| Formula | Space group | Functional | Result |
|---|---|---|---|
| Cu2CoSnSe4 | I-4 | DFT (r2SCAN) | electron density of states mass 0.38 m_e; effective density of conduction states at 300 K 5.9e+18 per cm³; distance to the next conduction band of its spin 0.47 eV; hole mass 0.73 m_e; hole density of states mass 0.82 m_e; effective density of valence states at 300 K 1.9e+19 per cm³ |
| Rb2HPO3 | Pnma | DFT (r2SCAN) | electron density of states mass 2.7 m_e; effective density of conduction states at 300 K 1.1e+20 per cm³; distance to the next conduction band 0.00 eV; hole mass 5.6 m_e; hole density of states mass 6.9 m_e; effective density of valence states at 300 K 4.5e+20 per cm³ |
| Cs3W2Cl9 | P63/mmc | r²SCAN+U+rVV10 | electron density of states mass 7.8 m_e; effective density of conduction states at 300 K 5.5e+20 per cm³; distance to the next conduction band of its spin 0.00 eV; hole mass 5.6 m_e; hole density of states mass 7.7 m_e; effective density of valence states at 300 K 5.4e+20 per cm³ |
| K3V2Br2F5 | I4/mmm | r²SCAN+U | electron density of states mass 1.6 m_e; effective density of conduction states at 300 K 5e+19 per cm³; distance to the next conduction band of its spin 0.13 eV; hole mass 36 m_e; hole density of states mass 37 m_e; effective density of valence states at 300 K 5.7e+21 per cm³ |
| tolovkite (IrSbS) | - | DFT (r2SCAN) | electron density of states mass 6.9 m_e; effective density of conduction states at 300 K 4.6e+20 per cm³; distance to the next conduction band 0.00 eV; hole mass 0.55 m_e; hole density of states mass 2.9 m_e; effective density of valence states at 300 K 1.2e+20 per cm³ |
| CsAg7S4 | P4/n | DFT (r2SCAN) | electron density of states mass 0.40 m_e; effective density of conduction states at 300 K 6.2e+18 per cm³; distance to the next conduction band 0.52 eV; hole mass 0.96 m_e; hole density of states mass 2.6 m_e; effective density of valence states at 300 K 1e+20 per cm³ |
| KNaEuNbO5 | P4/nmm | DFT (r2SCAN) | electron density of states mass 11 m_e; effective density of conduction states at 300 K 9e+20 per cm³; distance to the next conduction band of its spin 3.29 eV; hole mass 5.9 m_e; hole density of states mass 10 m_e; effective density of valence states at 300 K 8.2e+20 per cm³ |
| K4BeO3 | P-1 | DFT (r2SCAN) | electron density of states mass 0.53 m_e; effective density of conduction states at 300 K 9.6e+18 per cm³; distance to the next conduction band 2.11 eV; hole mass 17 m_e; hole density of states mass 15 m_e; effective density of valence states at 300 K 1.4e+21 per cm³ |